We ran PBEsol on La2Ga3Ge (Pmm2) and found that its unit cell volume (Z = 1) is 136.3 Å³.

When MgFeF6 (R-3) is calculated with r2SCAN (remark: doubtful: two programs disagree under PBEsol), the unit cell volume (hexagonal axes, Z = 3) is 289.7 Å³.